DFT results

Calculations on KCoO2 (space group I-42d) with harmonic phonons (r2SCAN+U+rVV10, with PBEsol+U's Born charges) yield a ratio of the lowest phonon gap's upper edge to its lower (1 if there is no gap) by r2SCAN+U of 1.34, a zero-point energy by r2SCAN+U of 52.4 meV per atom, a vibrational entropy at 298 K by r2SCAN+U of 103.2 J/(mol K) and a harmonic heat capacity at 298 K by r2SCAN+U of 82.8 J/(mol K).